Simulation summary

Formula; Space group; Method; Result
YAgGe2; P21/m; r2SCAN meta-GGA; volume of the conventional unit cell (8 atoms) 162.8 Å³
CdZrSi2O7; C2; DFT (PBEsol); "unit-cell volume 271.6 Å³; number of formula units Z 2"
Cd3Zn2S4Se; R3m; Stillinger-Weber (force field); "volume of the conventional unit cell (hexagonal axes) 693.7 Å³; number of formula units Z 3; volume per atom 23.12 Å³"
HfTiN; C2/m; DFT (PBEsol); unit cell volume (Z = 4) 163.7 Å³
Li2Co3NbO8; P63mc; PET-OMat-S (machine-learned potential); "volume of the unit cell 270.0 Å³; number of atoms in the cell 28"
Cu3AsSe3S; R3m; r2SCAN meta-GGA; unit cell volume (hexagonal axes, Z = 3) 494.3 Å³
ScAlO3; R3m; r2SCAN meta-GGA; "conventional cell volume (hexagonal axes, 15 atoms) 155.5 Å³; volume per atom 10.37 Å³"
rock-salt CdS; Fm-3m; DFT (PBEsol); "conventional cell volume 158.0 Å³; number of atoms in the cell 8; volume per atom 19.75 Å³"
ordered Zn0.5Cd0.5S0.5Te0.25Se0.25; P4/mmm; PET-MAD-S 1.6 (machine-learned potential); "unit-cell volume 170.0 Å³; number of atoms in the cell 8"
ruthenium monoboride; I41md; r2SCAN meta-GGA; "unit cell volume 80.96 Å³; number of atoms in the cell 8"
CdSnO2; P21/m; MACE-MPA-0+D3(BJ) (machine-learned potential); cell volume V (Z = 2) 134.6 Å³
Nb2WSeS5; Cm; r2SCAN+rVV10; cell volume V (18 atoms) 350.6 Å³
Zr3TiFe8; R3m; r2SCAN meta-GGA; "conventional cell volume (hexagonal axes) 522.7 Å³; number of formula units Z 3; volume per atom 14.52 Å³"
GeSiN2O; Cc; r2SCAN meta-GGA; "cell volume 256.2 Å³; number of formula units Z 4"
η-TiNi3; -; r2SCAN meta-GGA; conventional cell volume (16 atoms) 182.5 Å³
LaPo; Fm-3m; r2SCAN meta-GGA; "volume of the unit cell (8 atoms) 293.6 Å³; volume per atom 36.70 Å³"